Simulation summary

- cubic AgHf₃ (Pm-3n): DFT-r2SCAN volume of the unit cell (8 atoms) 164.2 Å³, volume per atom 20.53 Å³
- tetragonal Sr₄TeSe₃ (I4/mmm): DFT-r2SCAN volume of the unit cell 1046 Å³, number of formula units Z 4